First-principles data

At the r2SCAN level, Fe2S3N (Pm) shows a cell volume V (6 atoms) of 72.62 Å³.
According to r2SCAN+D3(BJ), monoclinic PaOBr3 (No. 12) has a cell volume V (Z = 4) of 582.5 Å³.
At the MS-PBEl level, tetragonal Mg8Ga2SnPb (No. 139) shows a cell volume V of 597.0 Å³ and a number of atoms in the cell of 24.
According to PET-OMAD-S (machine-learned potential), orthorhombic MgHgSe2 (No. 31) has a cell volume V of 201.1 Å³ and a number of formula units Z of 2.
At the PBEsol level, fluorite-type PtAl2 (No. 225) shows a cell volume V of 204.8 Å³, a number of formula units Z of 4 and a volume per atom of 17.06 Å³.
At the SevenNet-l3i5 (machine-learned potential) level, monoclinic Fe2Co (No. 12) shows a cell volume V (Z = 2) of 69.97 Å³.
According to SevenNet-l3i5 (machine-learned potential), trigonal Cu2InAlO4 (No. 164) has a cell volume V of 97.20 Å³ and a number of atoms in the cell of 8.
According to r2SCAN+rVV10, orthorhombic CsBiZrS4 (No. 26) has a cell volume V (28 atoms) of 749.3 Å³.
At the BEEF-vdW level, monoclinic LuH2S2Cl (No. 11) shows a cell volume V of 229.5 Å³ and a number of atoms in the cell of 12.
At the r2SCAN level, monoclinic Lu3FeO6 (No. 8) shows a cell volume V (20 atoms) of 271.4 Å³.
According to PET-OMat-S (machine-learned potential), hexagonal Hf2Ti2Al3 (No. 191) has a cell volume V of 126.7 Å³, a number of atoms in the cell of 7 and a volume per atom of 18.10 Å³.
At the PBEsol level, tetragonal CoRu3Cu2Al6 (No. 107) shows a cell volume V (24 atoms) of 307.1 Å³.
At the r2SCAN level, hexagonal Nb4GeC2N (No. 187) shows a cell volume V of 102.5 Å³, a number of formula units Z of 1 and a volume per atom of 12.81 Å³.
According to MACE-MPA-0 (machine-learned potential), rhombohedral MoPt4 (No. 166) has a cell volume V (hexagonal axes) of 234.1 Å³ and a number of atoms in the cell of 15.
At the PBEsol level, monoclinic Ti3WAl4 (No. 12) shows a cell volume V of 247.2 Å³, a number of formula units Z of 2 and a volume per atom of 15.45 Å³.
According to PET-MAD-S 1.6 (machine-learned potential), BiGa3N4 (Pm) has a cell volume V (8 atoms) of 106.2 Å³ and a volume per atom of 13.28 Å³.